DFT results

* ordered SrMg0.5Zn1.5Au2 (No. 115): r2SCAN meta-GGA reflectance at 450 nm 70 %, reflectance at 550 nm 75 %, reflectance at 633 nm 71 %, reflectance at 650 nm 72 %
* SnVHf (No. 139): HSE06 hybrid DFT lowest ω_opt(Γ) (< 0 if imaginary) 77.16 cm^-1
* ScSrNaF6 (No. 163): r2SCAN meta-GGA main component Vzz of the EFG tensor at F 2.61 ×10²¹ V/m², EFG asymmetry parameter η at the F site 0.62
* MgCdTe2 (R3m), electrons: r2SCAN with spin–orbit coupling thermopower S with 1e+18 carriers/cm³ at 900 K -396 μV/K, thermopower S with 1e+19 carriers/cm³ at 900 K -208 μV/K, thermopower S with 1e+20 carriers/cm³ at 900 K -79 μV/K
* VNbCa2O6 (No. 14): r2SCAN+U me* (2° from c*) 0.89 mₑ, electron effective mass me* along the b direction 1.4 mₑ, electron m* at 2° relative to the a axis 1.5 mₑ
* Cu2TiF6 (P-31m): PET-MAD-S 1.6+D3(BJ) (machine-learned potential) atomic volume 11.7 Å3/atom
* La4Sb3S (No. 166), start: r²SCAN: G₀W₀@r2SCAN G0W0 electron lifetime at 2 eV 8.6 fs, G0W0 electron inelastic mean free path at 2 eV 0.4 nm, hot-hole lifetime at 2 eV (G0W0) 9.2 fs, inelastic mean free path (IMFP) of 2 eV holes from G₀W₀ 1.49 nm, G0W0 electron inelastic mean free path at 5 eV 0.5 nm
* IrSrCs2O6 (No. 225): r2SCAN meta-GGA unsigned on-site spin magnetic moment (Ir, w/ SOC) 0.25 μ_B, total spin moment (SOC included) 0.69 μB per formula unit
* MnNb2S6 (C2/m), at 600 K: r2SCAN+rVV10 frequency at 50% cumulative lattice thermal conductivity 60 cm^-1, frequency at 90% cumulative lattice thermal conductivity 161 cm^-1
* C2H7ClN4O4S (No. 2): HISS calculated E_gap 5.09 eV
* amorphous Y2O3, interstitial F: HSE06 hybrid DFT (remark: this method failed its lab check; a learned potential made the glass; the carrier often lies away from the defect) standard deviation of the (0/-1) charge transition level above the VBM across sites 0.23 eV
* ordered In0.75Ga0.25P0.75Sb0.25 (No. 25): r2SCAN meta-GGA lattice parameter along the a axis 4.197 Å, unit cell dimension b 8.452 Å, lattice parameter c 5.929 Å, ρ_calc 4.966 g cm⁻³, mean nearest-neighbour (NN) spacing 2.514 Å